DFT results

r²SCAN+rVV10 run on C18H18Br2O10 in P-1, #2 finished: Bader volume averaged over C sites = 8.4 Å3, Bader volume averaged over H sites = 4.7 Å3, Bader volume averaged over O sites = 15.8 Å3, Bader volume averaged over Br sites = 35.5 Å3
r2SCAN run on NiPm6Si2S14 in P3, #143 (remark: 4f levels left out) finished: theoretical VBM–CBM gap = 1.67 eV
r²SCAN+rVV10 run on Bi3S4 in C2/m, #12 finished: CIELAB lightness L* = 69, CIELAB red-green coordinate a* = 1, b* = -6, CIELAB chroma = 6
HSE06 run on Sn2Ag in Fm-3m, #225, (111) plane strained biaxially by -0.8% finished: minimum optical phonon frequency ω_min at the Γ point (imaginary modes negative) = 79.65 1/cm
r2SCAN run on Ga4CuRh3La2 in P-4m2, #115 finished: reflectivity at 450 nm = 54 %, reflectivity at 550 nm = 59 %, reflectivity at 633 nm = 55 %, reflectivity at 650 nm = 55 %
r²SCAN+rVV10 run on P2/c GdTaO4(010) on P63/m PrBr3(10-10) finished: work of separation (WoS) = 0.291 J m-2, minimum atom–atom distance between film and substrate = 2.50 Å, interface dipole potential = -0.521 eV
LDA run on Pt2W2NbTa3 in Pmm2, #25 finished: average DOS within approximately ±0.2 eV of the Fermi level = 0.790 states/eV per atom
r2SCAN run on Pr5As2O10Cl in C2/m finished: formation energy from the elements = -3.02 eV atom⁻¹
r²SCAN+rVV10 run on LaSrI2Br2 in C2/c, #15 finished: V_zz at the Sr nucleus = -1.73 ×10²¹ V/m², η of the EFG at Sr = 0.47, size of the Sr NMR quadrupolar coupling C_Q = 12.8 MHz, highest nuclear quadrupole resonance frequency of strontium = 2.09 MHz, V_zz at the La nucleus = -8.14 ×10²¹ V/m², η of the EFG at La = 0.39
r2SCAN run on Zn2TiHf in Fm-3m, #225 finished: total magnetic moment per atom = 0.00 μB per atom
r2SCAN run on YPO4 in P21/c finished: E above hull = 38 meV/atom, crystal binding energy relative to isolated atoms = 6.41 eV atom⁻¹, mass density = 4.48 g/cm3 [expt.: YPO4 (I41/amd): density 4.31 g/cm³]
HISS+SOC run on Au4CuGaAs in P4/mmm (remark: doubtful: it relaxed to a cell whose proportions differ from the given one's by over 8%) finished: average volume per atom = 17.4 Å3/atom
r2SCAN run on GaInMg in P-62m, #189 finished: V_zz at the Mg nucleus = 0.52 ×10²¹ V/m², η of the EFG at Mg = 0.43, size of the Mg NMR quadrupolar coupling C_Q = 2.51 MHz, highest nuclear quadrupole resonance frequency of magnesium = 0.729 MHz, V_zz at the In nucleus = 3.54 ×10²¹ V/m², η of the EFG at In = 0.72
r2SCAN run on platinum disulfide (PtS2) in Fd-3m, #227, 300 K finished: frequency ω at which the normalized cumulative κ_L of 100 nm grains reaches 50% = 70 1/cm, frequency ω at which the normalized cumulative κ_L of 100 nm grains reaches 90% = 143 1/cm
r²SCAN+rVV10 run on Ta2O5(100) [C2/c] on RbYS2(10-14) [R-3m] finished: work of separation (WoS) = 0.67 J m-2, minimum atom–atom distance between film and substrate = 2.37 Å, interface dipole potential = 1.01 eV
r²SCAN+rVV10 run on NiH6I2 in C2/m, #12 finished: size of the I NMR quadrupolar coupling C_Q = 849 MHz, highest nuclear quadrupole resonance frequency of iodine = 254 MHz